Calculated properties

At the DFT (r2SCAN) level, Rb2PbZnF6 (space group Fm-3m, cubic) shows a mh* (harmonic average over directions) of 0.861 m_0.
At the r2SCAN with hybrid band edges level, a Si0.9La0.1O1.67N0.19 gate dielectric on 4H-SiC (remark: a learned potential made the glass) shows a valence band offset (barrier for holes) of 2.016 eV.